Simulation summary

ordered AgZnInTe<sub>1.5</sub>Se<sub>1.5</sub> in P1 by HSE06 (remark: doubtful: it includes the strain energy of another functional's geometry) → alloy formation enthalpy from the Cm parent compounds AgZnInTe<sub>3</sub> and AgZnInSe<sub>3</sub> 12.00 meV atom⁻¹